Simulation summary

At the DFT (r2SCAN) level, Sc6Co5Al in Immm shows an average Sc Bader charge of 1.42 e, an average Co Bader charge of -1.47 e and an average Al Bader charge of -1.15 e.
According to r2SCAN+rVV10, NiS₅Sb₂Zn in P3m1 has a largest atomic magnetic moment of 1.05 μ_B, a volume magnetization μ_0M of 0.01 T, a magnitude of the spin polarization at the Fermi level of 2 % and an energy gain of the FM state over the most stable alternative spin configuration of -17 meV per magnetic atom.
According to DFT (r2SCAN), CP₂Ti₄ in Pbam has an interband part of Im ε(ω) at a photon energy of 0.5 eV of 55, an interband part of Im ε(ω) at a photon energy of 0.75 eV of 44, an interband part of Im ε(ω) at a photon energy of 1 eV of 36, an interband part of Im ε(ω) at a photon energy of 1.25 eV of 24, an interband part of Im ε(ω) at a photon energy of 1.5 eV of 20 and an interband part of Im ε(ω) at a photon energy of 2 eV of 13.
According to r2SCAN+rVV10, a Bi(0001) coating on B-type pentoxide-structured Nb₂O₅(111) (remark: this method failed a lab check: a work of adhesion's change between two substrates) has an interfacial cleavage energy of 0.32 J/m² and a work of adhesion (limited to the metal's work of cohesion) of 0.32 J/m².